* Pb4CdS5 (space group I4, #79): PBEsol unit cell volume (20 atoms) 491.8 Å³